{"formula": "rhombohedral Mg7Hf(BO3)6", "sg": "R-3", "xc": "r²SCAN", "net moment [μB per atom]": 0.00}
{"formula": "tetragonal praseodymium cobalt silicide (PrCoSi)", "sg": "P4/nmm", "xc": "PBEsol+U", "net moment [μB per atom]": 0.77}
{"formula": "AgCuSb2Se4", "sg": "P21/c", "xc": "r²SCAN", "net moment [μB per atom]": 0.00}
{"formula": "MnBeSe2", "sg": "I-42d", "xc": "PBEsol", "remark": "not the ground state", "net moment [μB per atom]": 1.25}